Computed values

Calculations on Zn substituting for Ti (site 2 of 2) in TiAl3 (I4/mmm) (12.5% Zn) with DFT-r2SCAN yield a lattice constant a of 3.884 Å, a lattice constant c of 33.09 Å, a mean distance from the doped site to its 12 nearest neighbours of 2.836 Å and a change in volume per atom of 0.170 %. With r²SCAN with HSE06 band edges, we obtain for a molybdenum substitutional on tantalum in orthorhombic Ta3N5 (site 8f at 0 0.13 0.56, in equilibrium with the phases into which the crystal would decompose) a formation energy with Fermi level in mid gap of 0.71 eV. Calculations on Sc3Zr2Ag (P4/mmm) with DFT-r2SCAN yield a nearest neighbours (Sc–Ag) of 2.99 Å, a nearest neighbours (Sc–Zr) of 3.19 Å and a nearest neighbours (Sc–Sc) of 3.24 Å. With DFT-r2SCAN, we obtain for orthorhombic SrLaAgAu (Amm2, no. 38) an interband ε2 (3 eV) of 6.3 and an interband ε2 (5 eV) of 5.3. Calculations on the (011) surface of Zn(N3)2 (P21/c) (ending in N (out of 3 N) over N, N, 2 N (out of 3 N) and N) with r²SCAN+rVV10 yield a filled surface states above valence top of 0.14 eV and a tensile surface stress averaged over directions of 0.2 N/m. Calculations on trigonal HfSeS (P3m1, no. 156) (at 600 K) with r²SCAN+rVV10 yield a median speed (heat carriers along the worst direction) of 1.3 km/s and a median lifetime (heat carriers along the worst direction) of 41 ps. Calculations on monoclinic Ca6Se5S (C2/m, no. 12) with r²SCAN+rVV10 yield a field gradient Vzz (S) of 0.038 ×10²¹ V/m², a field gradient's asymmetry (S) of 0.11, a quadrupole coupling size (S) of 0.064 MHz and a highest NQR line (S) of 0.032 MHz. With r²SCAN+rVV10, we obtain for CuAu(101) on TiSi2(010) (C54 structure) a work of separation of 2.84 J/m², a work of adhesion (at most twice the metal's surface energy) of 2.81 J/m², a contact angle of 0 degrees and a spacing of 1.60 Å. With DFT-r2SCAN, we obtain for monoclinic Ag2InS3 (Cc, no. 9) an electrons per atom (filled shells, Ag 4d) of 9.7, a band centre from the Fermi level (filled shells, Ag 4d) of -3.42 eV, an electrons per atom (filled shells, In 5s) of 1.0, a band centre from the Fermi level (filled shells, In 5s) of -6.59 eV, an electrons per atom (filled shells, In 5p) of 1.5 and an electrons per atom (filled shells, S 3p) of 4.8. Calculations on spinel Y2MgTe4 with r²SCAN+rVV10 shifted to the HSE06 gap yield a direct absorption at 589 nm of 0.61 per μm and an efficiency of an ideal solar cell 0.5 μm thick by direct absorption of 11.0 %. Calculations on neutral antisite copper on the silicon sublattice in tetragonal LaCu2GeSi (I4mm, no. 107) (25-atom cell, from the pure elements) with DFT-r2SCAN yield a formation energy of 1.40 eV. With DFT-r2SCAN, we obtain for rhombohedral Ti2AuAl3 (R-3m, no. 166) a log moment slope with log volume of 4.12 and a hydrostatic bulk modulus of 126 GPa. Calculations on trigonal Rb3LiMn2Br8 (P-3m1, no. 164) with r²SCAN+U+rVV10 shifted to the HSE06 gap yield a refractive index at long wavelengths of 1.72, an electronic permittivity of 2.96, a refractive index at 589 nm of 1.75, a birefringence at long wavelengths of 0.029, a birefringence at 589 nm of 0.031 and a Abbe number of 32. Calculations on cubic pyrochlore Cd2Nb2O7 with DFT-r2SCAN yield an elastic constant (C11) of 273 GPa, an elastic constant (C12) of 112 GPa and an elastic constant (C44) of 90.4 GPa. Calculations on tetragonal KCs4CuO2Se (P4/mmm, no. 123) with RS-DDH yield a theoretical band gap of 2.96 eV. Calculations on hexagonal MgMoN2 (P63/mmc, no. 194) (at 600 K) with DFT-r2SCAN yield a frequency below which heat is carried (50%) of 186 cm-1 and a frequency below which heat is carried (90%) of 303 cm-1.